| Compound | Space group | Method | Result |
|---|---|---|---|
| KCe(CO3)2 | C2/c | HSE06 | calculated band gap 4.42 eV |
| intermetallic Hf₂Rh₃ | C2/m | r2SCAN | mean imaginary part of the interband dielectric function from 800 to 2500 nm 39 |